Calculations on GaAl5N5P [P3m1] with PBEsol yield a calculated electronic band gap of 0.00 eV.

Calculations on LaY<sub>2</sub>Mg<sub>2</sub> [Cmcm] with r2SCAN yield a cohesive energy per atom of 3.19 eV atom⁻¹ and a density ρ of 4.00 g/cm3.